We ran LAK on zincblende germanium carbide (remark: doubtful: it includes the strain energy of another functional's geometry) and found that its structural energy difference relative to the R3m form is -1.00 meV atom⁻¹.